monoclinic Ba4PdAu2 in C2/m by DFT-r2SCAN → 46 component of the elastic stiffness tensor in Voigt notation 2.2 GPa
orthorhombic VSbSe3 in Pnma by r2SCAN+rVV10 → 11 component of the elastic stiffness tensor in Voigt notation 50.3 GPa, 12 component of the elastic stiffness tensor in Voigt notation 27.5 GPa, 13 component of the elastic stiffness tensor in Voigt notation 21.5 GPa, 22 component of the elastic stiffness tensor in Voigt notation 109 GPa, 23 component of the elastic stiffness tensor in Voigt notation 20.5 GPa, 33 component of the elastic stiffness tensor in Voigt notation 43.5 GPa
tetragonal NbZnAl2 in P4/mmm by DFT-r2SCAN → 11 component of the elastic stiffness tensor in Voigt notation 227 GPa, 12 component of the elastic stiffness tensor in Voigt notation 104 GPa, 13 component of the elastic stiffness tensor in Voigt notation 77.4 GPa, 33 component of the elastic stiffness tensor in Voigt notation 248 GPa, 44 component of the elastic stiffness tensor in Voigt notation 91.4 GPa, 66 component of the elastic stiffness tensor in Voigt notation 118 GPa
triclinic Ag2PdIrF8 in P-1 by DFT-r2SCAN → 11 component of the elastic stiffness tensor in Voigt notation 34.8 GPa, 12 component of the elastic stiffness tensor in Voigt notation 31.7 GPa, 13 component of the elastic stiffness tensor in Voigt notation 27.9 GPa, 22 component of the elastic stiffness tensor in Voigt notation 48.9 GPa, 23 component of the elastic stiffness tensor in Voigt notation 36.2 GPa, 33 component of the elastic stiffness tensor in Voigt notation 86.1 GPa
triclinic C20H24N2O6S2 in P-1 by r2SCAN+rVV10 → 45 component of the elastic stiffness tensor in Voigt notation 3.1 GPa, 46 component of the elastic stiffness tensor in Voigt notation 1.1 GPa, 56 component of the elastic stiffness tensor in Voigt notation -0.9 GPa
orthorhombic Cr3GeC in Cmcm by DFT-r2SCAN → 11 component of the elastic stiffness tensor in Voigt notation 300 GPa, 12 component of the elastic stiffness tensor in Voigt notation 66.8 GPa, 13 component of the elastic stiffness tensor in Voigt notation 45.4 GPa, 22 component of the elastic stiffness tensor in Voigt notation 212 GPa, 23 component of the elastic stiffness tensor in Voigt notation 128 GPa, 33 component of the elastic stiffness tensor in Voigt notation 267 GPa
hexagonal Cu2SbTe in P-6m2 by DFT-r2SCAN → 11 component of the elastic stiffness tensor in Voigt notation 126 GPa, 12 component of the elastic stiffness tensor in Voigt notation 72.2 GPa, 13 component of the elastic stiffness tensor in Voigt notation 63.7 GPa, 33 component of the elastic stiffness tensor in Voigt notation 115 GPa, 44 component of the elastic stiffness tensor in Voigt notation 23.3 GPa
monoclinic Bi(NO3)(SeO3) in C2/c by r2SCAN+rVV10 → 44 component of the elastic stiffness tensor in Voigt notation 13.2 GPa, 55 component of the elastic stiffness tensor in Voigt notation 22.4 GPa, 66 component of the elastic stiffness tensor in Voigt notation 11.7 GPa, 15 component of the elastic stiffness tensor in Voigt notation -8.7 GPa, 25 component of the elastic stiffness tensor in Voigt notation -3.9 GPa, 35 component of the elastic stiffness tensor in Voigt notation -19.9 GPa
hexagonal ZrNi2Zn3 in P6/mmm by DFT-r2SCAN → 11 component of the elastic stiffness tensor in Voigt notation 233 GPa, 12 component of the elastic stiffness tensor in Voigt notation 111 GPa, 13 component of the elastic stiffness tensor in Voigt notation 96.9 GPa, 33 component of the elastic stiffness tensor in Voigt notation 260 GPa, 44 component of the elastic stiffness tensor in Voigt notation 68.7 GPa
triclinic K2U3Te4O18 in P-1 by DFT-r2SCAN → 11 component of the elastic stiffness tensor in Voigt notation 121 GPa, 12 component of the elastic stiffness tensor in Voigt notation 13.2 GPa, 13 component of the elastic stiffness tensor in Voigt notation 10.8 GPa, 22 component of the elastic stiffness tensor in Voigt notation 117 GPa, 23 component of the elastic stiffness tensor in Voigt notation 23.7 GPa, 33 component of the elastic stiffness tensor in Voigt notation 74.5 GPa
triclinic CaCr2(P2O7)2 in P1 by r2SCAN+U → 45 component of the elastic stiffness tensor in Voigt notation -3.4 GPa, 46 component of the elastic stiffness tensor in Voigt notation 8.7 GPa, 56 component of the elastic stiffness tensor in Voigt notation -3.4 GPa
cubic YbPdCu4 in F-43m by DFT-r2SCAN → 11 component of the elastic stiffness tensor in Voigt notation 189 GPa, 12 component of the elastic stiffness tensor in Voigt notation 93.4 GPa, 44 component of the elastic stiffness tensor in Voigt notation 56.0 GPa